Calculated properties

We ran vdW-DF-cx on RbIn2TlSe4 (P-6m2) (+2% biaxial strain in the (10-10) plane) and found that its theoretical E_g^dir is 0.986 eV.

When Nb3Mo2Au intermetallic (P4/mmm, No. 123) is calculated with r2SCAN meta-GGA, the CIELAB lightness L* is 83, the CIELAB red-green coordinate a* is -1, the CIELAB yellow-blue coordinate b* is 6 and the chroma C* is 6.

We ran r2SCAN+rVV10 with HSE06 band edges on LiPb(11-20) on indium oxide (110) (remark: this method failed a lab check: a barrier's change between two metals on one substrate) and found that its n-type barrier height is -0.13 eV and its p-type barrier height is 2.73 eV.

We ran DFT-LDA on dizirconium silicide (Zr2Si) (I4/mcm, No. 140) (uniaxial strain ε = +0.75% along [001]) and found that its density of states within about 0.2 eV of the Fermi energy is 0.573 states/eV per atom.